DFT results

| Formula | Space group | Case | Functional | Remark | Result |
|---|---|---|---|---|---|
| Gd5As2O10I | C2/m | - | r2SCAN | - | VB1–VB2 splitting in the spin channel of the VBM 0.00 eV |
| AgCuAl₂O₄ | P6̄m2 | - | r2SCAN + spin-orbit coupling | The undoped crystal's own electrons and holes change the coefficient by 10 μV/K or more up to 10¹⁸ per cm³ at 900 K, and the second set's often at heavier doping and lower temperature too. Those values hang on the gap, and on giving electrons and holes the same relaxation time. r2SCAN usually makes a gap too narrow. HSE06 gives these bands a gap of 2.34 eV | intrinsic S at T = 900 K (DOS scattering model) -613 μV/K |
| NaInS₂ | R3̄m | (101̄1)-oriented surface, outermost layer a half layer of Na, subsurface S, from the bulk band edges | r2SCAN | - | surface electron affinity 3.09 eV |
| BaLuHO₂ | P3₂21 | - | r2SCAN+U ΔSCF, scaled to measurement | - | estimated E_abs (Ce³⁺, lowest 4f→5d) 2.39 eV |